First-principles data

According to DFT-r2SCAN, ErAsTe in Pnma (T/K = 600) has a phonon thermal conductivity in the a direction inside one 100 nm grain of 1.6 W/m-K, a lattice contribution to the thermal conductivity along b within one grain of size 100 nm of 2.3 W/m-K and a c-axis lattice thermal conductivity of a single 100 nm grain of 1.2 W/m-K.
At the DFT-HSE06 level, a Gd substitutional on Al (GdAl) in non-crystalline Al<sub>2</sub>O<sub>3</sub> (avg. over sites) (remark: this method missed its lab check; a learned potential made the glass; only 1 of 6 sites gave a value) shows an E<sub>t</sub> − E<sub>V</sub>, vertical transition -1 → 0 of 3.03 eV and an E<sub>CBM</sub> − ε<sub>vert</sub>(-1→0) of 2.49 eV.
According to DFT-HSE06, Ni<sub>4</sub>Mg<sub>3</sub>In<sub>5</sub> in P-43m has an enthalpy of formation of -0.14 eV atom⁻¹.
At the DFT-r2SCAN level, Sc<sub>5</sub>Bi<sub>2</sub> in Cmcm shows a g(E<sub>F</sub>) of 0.85 per eV per atom.
At the r²SCAN+rVV10 level, Pm-3m CsCl(110) on Amm2 BaTiO3(010) shows a work of separation per unit area of 0.782 J m⁻², a minimum interfacial distance of 2.92 Å and an interface dipole barrier of -1.45 eV.
At the EAM (force field) level, Cu<sub>4</sub>Ni in C2/m shows a cell volume per atom of 11.7 Å^3/atom.
At the DFT-r2SCAN level, antifluorite potassium oxide shows an electron DOS mass m<sub>de</sub> of 0.42 m₀, a 300 K effective density of conduction-band states N<sub>C</sub> of 6.8e+18 cm⁻³, a spacing of the two lowest CBs of 3.62 eV, an effective hole mass of 5.5 m₀, a m<sub>dh</sub>* of 23 m₀ and an effective density of states in the valence band at 300 K of 2.7e+21 cm⁻³.
At the DFT-r2SCAN level, Co<sub>2</sub>NiAl<sub>3</sub> in P4/mmm shows a g(E<sub>F</sub>) of 0.32 per eV per atom.